Q: What does DFT-r2SCAN give for samarium aluminate perovskite (at T = 600 K)?
A: The cubic anharmonic force as a percentage of the harmonic force at classical thermal displacements is 16, the % of heat-carrying phonon scattering from 4ph processes is 11 and the percentage of lattice thermal conductivity from wave-like tunnelling is 21.

Q: What does rMS-RPBEl give for the (11-20) surface plane of V4AuSiC2 (P-6m2) (5.8 Å slab)?
A: The D(E) averaged from about 0.2 eV below to about 0.2 eV above EF is 0.815 states/eV per atom.

Q: What does DFT-PBEsol give for LaRu2Si2N (I4/mmm) (under uniaxial strain of -1.5% in the [110] direction)?
A: The volume per atom is 16 Å^3/atom.

Task: estimate the DFT-r2SCAN result for TiTa3In2C2 (P3m1).
Answer: resistivity × MFP, worst axis 44.5 ×10⁻¹⁶ Ω m²

Task: estimate the r2SCAN+U result for Mn2SiF8 (C2/m).
Answer: mean Bader atomic volume of manganese 9.8 Å3, mean Bader atomic volume of silicon 2.3 Å3 and mean Bader atomic volume of fluorine 12.4 Å3

Task: estimate the DFT-r2SCAN result for Co5Ir (P-62m).
Answer: density 11.81 g/cc, cohesion energy 5.11 eV atom⁻¹ and DOS(EF) 0.74 per eV per atom

Q: What does DFT-r2SCAN give for LiPmPtSn (F-43m) (remark: 4f levels left out)?
A: The E above hull is 0.0 meV per atom, the density is 9.80 g/cc and the E_form (SOC) is -0.945 eV atom⁻¹.

Q: What does DFT-r2SCAN give for Na5Li3Ti2S8 (C2/c)?
A: The volume per atom is 21 Å^3/atom.

Task: estimate the r2SCAN+rVV10 result for a MoSi2(101) (I4/mmm)/Li2O(111) (Fm-3m) stack (remark: this method failed a lab check: work of separation).
Answer: interfacial work of separation 0.876 J m-2

Q: What does Meep, on r2SCAN give for ReOs3 (P63/mmc)?
A: The extinction ratio of the wire grid at 193 nm is 19.4 dB and the optical transmission through the wire-grid polarizer (WGP) at 193 nm is 42 %.

Q: What does r2SCAN+rVV10 with HSE06 band edges give for interstitial Te in Mg2TeSe (P3m1)?
A: The number of unpaired spins in charge state +2 is 0.00, the number of unpaired spins in charge state +1 is 1, the number of unpaired spins in charge state 0 is 0.00 and the number of unpaired spins in charge state -2 is 0.00.

Task: estimate the r2SCAN+rVV10 result for C26H30N4S4 (P-1).
Answer: E above hull 143 meV per atom, cohesion energy 4.78 eV atom⁻¹ and density 1.45 g/cc

Q: What does r2SCAN+U give for Tb5Mn2O12 (C2/m)?
A: The ΔEf is -3.2 eV atom⁻¹.

Task: estimate the r2SCAN + SOC result for Y2Co3Ga (P63/mmc).
Answer: anisotropy constant K -0.35 MJ/m³, magneto-crystalline anisotropy energy E_MCA -0.072 meV per magnetic atom and spin contribution to the magnetization 0.46 T

Task: estimate the DFT-r2SCAN result for TaVSi (P-62m).
Answer: ε1 at 633 nm 5.6 and Im(ε) at 633 nm 34

Task: estimate the DFT-r2SCAN result for SrNiSn2 (Cmcm).
Answer: mean Bader atomic volume of strontium 19.8 Å3, mean Bader atomic volume of nickel 18.1 Å3 and mean Bader atomic volume of tin 29.8 Å3

Task: estimate the DFT-HSE06 result for the Si–Si complex (Si_Al–Si_Al) in corundum (alumina).
Answer: complex binding energy (Fermi energy at the valence band edge, positive = bound) -0.44 eV, complex binding energy (Fermi energy at mid-gap, positive = bound) -0.44 eV and complex binding energy (neutral defects, positive = bound) 2.02 eV

Q: What does DFT-r2SCAN give for ScCrN2 (R-3m)?
A: The E above hull is 0.0 meV per atom, the cohesion energy is 5.82 eV atom⁻¹ and the density is 5.21 g/cc.

Q: What does SevenNet-l3i5 (machine-learned potential) give for TiZnCd2 (P4/mmm)?
A: The K0 is 77 GPa.

Q: What does DFT-r2SCAN give for ScAlN2 (Pmc21)?
A: The largest squared electromechanical coupling factor for thickness-shear vibration is 50.3 %, the highest transverse thin-film piezoelectric coefficient e31,f is 4.33 C/m2 and the maximum energy harvesting figure of merit is 88.6 GPa.

Q: What does PBEsol + SOC give for Pt2Sn3 (P63/mmc)?
A: The ΔSC is 0.023 meV, the London penetration depth λL is 46 nm, the coherence length in the superconducting state is 5300 nm, the Sommerfeld constant γ including the electron-phonon factor (1 + λ) is 5.3 mJ/(K² mol of formula units), the DOS at EF summed over both spin channels is 0.32 per eV per atom and the Drude plasma frequency is 5.1 eV.

Q: What does DFT-r2SCAN give for BiVCl6 (R-3) (-2% uniaxial strain along [0001])?
A: The calculated band gap Eg is 0.7 eV.

Q: What does DFT-r2SCAN give for RuPd3As2 (Ibam)?
A: The unscreened free-carrier plasma energy ħω_p is 2.35 eV, the minimum unscreened ħω_p over polarizations is 2.16 eV, the first (lowest) plasmon energy is 17.08 eV, the percentage of solar radiation absorbed by an opaque slab is 46 %, the light transmittance τv of a 10 nm layer is 23 % and the bandwidth of hyperbolic dispersion is 0.00 eV.

Task: estimate the DFT-r2SCAN result for HfTa5Al2 (P-4m2).
Answer: ΔEf -0.1 eV atom⁻¹